DFT results

Calculations on VNb2TaC4 in Pmm2 with PET-OMat-S (machine-learned potential) yield a wavenumber of the lowest-lying optical phonon at the Brillouin zone centre (negative if imaginary) of 91.78 cm^-1.